Calculated properties

- Ca2LaYS4 [P2/m, No. 10]: DFT-r2SCAN volume-normalized absorption cross section of a small nanosphere in water (400–700 nm) 14 μm²/μm³, volume-normalized absorption cross section of a small nanosphere in water (700–1350 nm) 34 μm²/μm³
- PdCu2Au3In3 [P-62m, No. 189]: DFT-r2SCAN lightness in the CIE L*a*b* color space 84, color coordinate a* 10, CIE b* 3, C* 10
- C15H13Cl4N3Zn [Imm2, No. 44]: r2SCAN+rVV10 Bader partial charge averaged over N sites -1.33 e, Bader partial charge averaged over H sites 0.18 e, Bader partial charge averaged over Zn sites 1.16 e, Bader partial charge averaged over C sites 0.22 e, Bader partial charge averaged over Cl sites -0.70 e
- Ba4O3F2 [C2/m], holes: r2SCAN + spin-orbit coupling (remark: The holes are so heavy that they may hop rather than move in bands, which the calculation assumes) (S²σ/τ)_max at T = 300 K 8.7 ×10¹⁰ W/(m K² s), (S²σ/τ)_max at T = 600 K 11 ×10¹⁰ W/(m K² s), (S²σ/τ)_max at T = 900 K 10 ×10¹⁰ W/(m K² s)
- Ta6V3O11 [P-3m1, No. 164]: r2SCAN+U mean atomic volume 11.5 A^3/atom
- Be5Te4S [C2]: r2SCAN+rVV10 G 47 GPa, Young's modulus of elasticity 114 GPa
- K2Ni2TeO6 [C2/m, No. 12], start: r²SCAN: spin-polarised G0W0@r2SCAN (with r2SCAN+U's spin-orbit coupling added) spin–orbit-corrected G₀W₀(r²SCAN) bandgap 4.04 eV, energy separation between spin-up and spin-down conduction band minima from single-shot GW on r2SCAN with SOC 0.00 eV, E(lowest empty d) − E_CBM (G₀W₀/r²SCAN + SOC) 1.35 eV
- MnNi4Si2Ge4 [I-42m]: r2SCAN+rVV10 electronic density of states near the Fermi level (within about 0.4 eV) 0.380 states/eV per atom, near-EF spin polarization -11.21 %, largest atomic spin magnetic moment 4.188 Bohr magnetons
- Na2SrPaF8 [I-4m2, No. 119]: DFT-r2SCAN protactinium 6d occupation number per atom 1.1, protactinium 6d band centre (filled states only, valence band top at zero) -7.57 eV, protactinium 5f occupation number per atom 1.6, protactinium 5f band centre (filled states only, valence band top at zero) -2.62 eV, fluorine 2p occupation number per atom 5.6, fluorine 2p band centre (filled states only, valence band top at zero) -6.53 eV
- Bi2InO4F [C2/m, No. 12]: DFT-HSE06 calculated Eg 3.39 eV
- RuIrO4 [Cmmm, No. 65]: DFT-r2SCAN electronic density of states near the Fermi level (within about 0.4 eV) 0.455 states/eV per atom
- SrPbCdO2Br2 [Cm, No. 8]: DFT-r2SCAN oxygen 2p occupation number per atom 5.2, oxygen 2p band centre (filled states only, valence band top at zero) -1.85 eV, bromine 4p occupation number per atom 5.7, bromine 4p band centre (filled states only, valence band top at zero) -2.17 eV
- LaCuAu4Ga2 [R-3m, No. 166]: DFT-r2SCAN Drude plasma energy ħΩ_p 5.32 eV, root mean square (RMS) electron velocity on the Fermi surface 7.93 ×10⁵ m/s, interconnect figure of merit ρλ 14.2 ×10⁻¹⁶ Ω m², min. plasma freq. 3.13 eV, maximum plasma energy ħω_p 6.13 eV, product of bulk resistivity and mean free path (ρ0λ) along the optimal axis 10.9 ×10⁻¹⁶ Ω m²
- Sm2Co15Ga2 [R-3m, No. 166], (11-20) face: DFT-r2SCAN surface energy 1.87 J/m^2
- SbOF3 [P-1, No. 2], Si_Sb, on the 2i (0.03, 0.03, 0.21) site: DFT-HSE06 (0/1-) acceptor level above the valence band 1.51 eV, (0/1-) acceptor level below the conduction band 3.38 eV
- NbVRhPt [Pmmm, No. 47]: DFT-r2SCAN niobium 4d occupation number per atom 4.2, occupied Nb 4d band centre relative to EF -2.87 eV, vanadium 3d occupation number per atom 3.8, occupied V 3d band centre relative to EF -1.83 eV, rhodium 4d occupation number per atom 8.2, occupied Rh 4d band centre relative to EF -3.12 eV
- BaY3Ru [Pmma, No. 51], Mössbauer signal from 99Ru nuclei: DFT-r2SCAN Ru isomer shift δ (vs. Ru metal) 0.16 mm/s
- K2P3 [Fmmm, No. 69]: DFT-HSE06 calculated Eg 1.28 eV
- TlPbSeCl [R3m, No. 160]: r2SCAN+rVV10 E_form -0.89 eV/atom
- 3R-AgRhO2, CB electrons: r2SCAN + spin-orbit coupling (remark: The undoped crystal's own electrons and holes change the coefficient by 10 μV/K or more up to 10¹⁹ per cm³ at 900 K, and the second set's often at heavier doping and lower temperature too. Those values hang on the gap, and on giving electrons and holes the same relaxation time. r2SCAN usually makes a gap too narrow. HSE06 gives these bands a gap of 2.12 eV) thermoelectric power at 600 K and a carrier density of 1e+18 cm⁻³ -644 uV/K, thermoelectric power at 600 K and a carrier density of 1e+19 cm⁻³ -453 uV/K, thermoelectric power at 600 K and a carrier density of 1e+20 cm⁻³ -260 uV/K, thermoelectric power at 600 K and a carrier density of 1e+21 cm⁻³ -98 uV/K
- GaAl2CrS6 [C2/c]: DFT-r2SCAN calculated Eg 1.45 eV
- TaCu2Al [P4mm, No. 99], (110) face, d_slab = 6.0 Å: HISS (remark: doubtful: it includes the strain energy of another functional's geometry) surface energy 2.15 J/m^2
- Nb2VO6 [P42/mnm]: r2SCAN+U asymptotic Curie temperature -43 K
- Sr6Ni5O15 [R32, No. 155], (10-11) face, top layer SrO, then Ni, from the bulk band edges: r2SCAN+U surface electron affinity (EA) 3.20 eV
- Ba2CdPoO6 [Fm-3m, No. 225]: DFT-r2SCAN hull distance 0.0 meV/atom, cohesion energy 4.38 eV/atom, mass per unit volume 7.38 g/cm^3, SOC-corrected formation energy -1.866 eV/atom
- Y2Se2S [C2/m, No. 12]: r2SCAN+rVV10 mh* (2° from c*) 1.2 m_e, hole effective mass along [010] 1.7 m_e, mh* (2° from a) 2.3 m_e
- Hf4IrPt3Sn4 [P-43m, No. 215]: DFT-r2SCAN incompressibility 154 GPa
- InAl2NAs2 [Imm2], -1.5% biaxial strain in the (100) plane: PET-OMat-S (machine-learned potential) (remark: without LO-TO splitting) ω_max(Γ) 721 cm^-1
- SrPd5P2 [Immm]: DFT-r2SCAN Drude plasma energy ħΩ_p 3.37 eV, root mean square (RMS) electron velocity on the Fermi surface 3.26 ×10⁵ m/s, interconnect figure of merit ρλ 16.3 ×10⁻¹⁶ Ω m², min. plasma freq. 2.76 eV, maximum plasma energy ħω_p 4.10 eV, product of bulk resistivity and mean free path (ρ0λ) along the optimal axis 11.7 ×10⁻¹⁶ Ω m²
- Ta2VC2 [R-3m, No. 166]: DFT-r2SCAN lightness in the CIE L*a*b* color space 77, color coordinate a* -3, CIE b* -2, C* 3
- Rb2MnSe2 [Ibam, No. 72]: r2SCAN + spin-orbit coupling magnetic anisotropy constant K 0.010 MJ/m³, MAE 0.010 meV per magnetic atom
- HfRh2Cu [Fm-3m, No. 225]: DFT-r2SCAN unscreened free-carrier plasma energy ħω_p 4.52 eV, lowest-energy plasmon 13.88 eV, plasmonic FOM (−Re ε/Im ε) at 633 nm 0.25, percentage of solar radiation absorbed by an opaque slab 42 %, daylight transmittance of a 10 nm film 28 %, mean imaginary part of the interband dielectric function from 800 to 2500 nm 39